Calculated properties

| Formula | Space group | Method | Result |
|---|---|---|---|
| TiGeO4 | Cmmm | MACE-MPA-0 (machine-learned potential) | cell volume 122.5 Å³; number of formula units Z 2 |
| Mg7Rh2In2 | Immm | r2SCAN | cell volume 433.8 Å³; number of formula units Z 2; volume per atom 19.72 Å³ |
| Pb3S2Se | I4/mmm | MACE-MPA-0 (machine-learned potential) | cell volume 339.6 Å³; number of formula units Z 2; volume per atom 28.30 Å³ |
| Pb2Ge3C | Cm | r2SCAN | cell volume 288.2 Å³; number of atoms in the cell 12 |
| Sr3Cu2Mg2P4 | P-3m1 | r²SCAN+SOC | cell volume (11 atoms) 239.4 Å³; volume per atom 21.76 Å³ |
| SnSiO4 | P-6m2 | rigid-ion Morse (force field) | cell volume 270.2 Å³; number of formula units Z 2; volume per atom 22.52 Å³ |
| In4TeSe2S | P3m1 | MACE-MPA-0+D3(BJ) (machine-learned potential) | cell volume 244.7 Å³; number of formula units Z 1 |
| SrSc11Zr4N16 | I4/mmm | r2SCAN | cell volume (Z = 2) 759.0 Å³ |
| K3Ra2AmO6 | C2/m | r2SCAN | cell volume (Z = 2) 480.5 Å³ |
| ZrPdGeSi | Pmn2_1 | optPBE-vdW | cell volume (Z = 2) 138.2 Å³; volume per atom 17.27 Å³ |
| CaNiGa6 | P4/mmm | MACE-MPA-0 (machine-learned potential) | cell volume (Z = 1) 147.8 Å³ |
| Ti2GaN | R-3m | PET-OMat-S (machine-learned potential) | cell volume (hexagonal axes, 12 atoms) 158.4 Å³; volume per atom 13.20 Å³ |
| ordered In0.5Al0.5P0.5As0.5 | P-4m2 | r²SCAN+D3(BJ) | cell volume 190.7 Å³; number of atoms in the cell 8 |
| TmLa2O4I | P4/mmm | HSEsol | cell volume (Z = 1) 152.1 Å³; volume per atom 19.02 Å³ |
| Ra6Sb2Se3 | C2/m | r2SCAN | cell volume 1074 Å³; number of atoms in the cell 22 |
| Ta3Ir3Cu4 | P3m1 | MACE-MPA-0 (machine-learned potential) | cell volume (Z = 1) 146.7 Å³; volume per atom 14.67 Å³ |
| Cu2As | Fm-3m | r2SCAN | cell volume 181.7 Å³; number of formula units Z 4 |
| LuAu2 | I4/mmm | B3LYP | cell volume 126.5 Å³; number of atoms in the cell 6 |
| VFe3B4 | Pmmn | r2SCAN | cell volume 132.6 Å³; number of formula units Z 2 |
| BaBi2S2O4 | C2 | SevenNet-0 (machine-learned potential) | cell volume 386.1 Å³; number of atoms in the cell 18 |
| MnTiH6 | R-3m | r2SCAN | cell volume (hexagonal axes, 24 atoms) 149.8 Å³ |
| Mg4P6Sb12S | I-43m | MACE-MPA-0 (machine-learned potential) | cell volume (Z = 2) 1485 Å³ |
| Na2PdSn | F-43m | r²SCAN+rVV10 | cell volume (Z = 4) 315.7 Å³ |
| BaWO4 | Cmcm | r2SCAN | cell volume (Z = 4) 462.0 Å³ |
| alpha-CdSO4 | - | SevenNet-0 (machine-learned potential) | cell volume (Z = 2) 156.8 Å³ |
| Mg2ZnS2Se | I4mm | PBEsol | cell volume (Z = 2) 213.9 Å³ |
| BiAlBr6 | R-3 | PBEsol | cell volume (hexagonal axes) 688.9 Å³; number of atoms in the cell 24; volume per atom 28.70 Å³ |
| Hf2Pt3Zn | P4mm | r2SCAN | cell volume (Z = 1) 102.3 Å³ |
| CuAlTeSe | Cc | r2SCAN | cell volume (Z = 4) 390.1 Å³ |
| ordered Al0.5Ga0.5As | Ima2 | PET-OMat-S (machine-learned potential) | cell volume (32 atoms) 757.7 Å³; volume per atom 23.68 Å³ |
| ZnPbO3 | C2/m | PBE+D3(BJ) | cell volume 278.9 Å³; number of formula units Z 4 |
| Nb2TiC3 | C2/m | r²SCAN+D3(BJ) | cell volume 258.5 Å³; number of formula units Z 4 |